DFT results

With HSE06@PBE, we obtain for zinc-blende GaP a computed E_g (direct) of 2.784 eV. Experimentally, it has a smallest direct gap of 2.9 eV (0 K).
Calculations on Li₅Cu₃Re₈O₃₂ in P2, #3 with r²SCAN yield a ρ of 3.13 g/cm^3, an energy relative to the most stable decomposition products of 28 meV/atom and a cohesion energy of 5.32 eV atom⁻¹.
Calculations on famatinite Cu₃SbS₄ with r2SCAN+rVV10 yield a total magnetic moment per atom of 0.0 μB/atom.
Calculations on B19 MgCd with anisotropic Eliashberg theory in PBEsol yield an anisotropic Eliashberg T_c of 0.0 K.
With r²SCAN, we obtain for Ba2PaSbO6 in R3 an atomic volume of 17 Å³ per atom.
Calculations on KYSe₂ in R-3m, #166 with PET-OMAD-S (machine-learned potential) (remark: without LO-TO splitting) yield a top zone-centre optical mode of 211 cm^-1.
With HSE06, we obtain for CaSi(BO3)2 in R-3 (remark: without LO-TO splitting) a top zone-centre optical mode of 1285 cm^-1.
Calculations on NaYSe₂ in R-3m, #166 with PBEsol yield a lowest q = 0 optical phonon frequency ν_opt (minus sign if imaginary) of 119.7 cm^-1, a mean electronic dielectric constant ε_∞ of 6.211, a mean linear thermal expansivity at 300 K of 18.39 ppm/°C, a basal-plane linear expansion coefficient α_⊥ at 300 K of 13.82 ppm/°C, a linear thermal expansion coefficient parallel to the c axis at 300 K of 27.52 ppm/°C and an average Grüneisen parameter at 300 K of 1.395.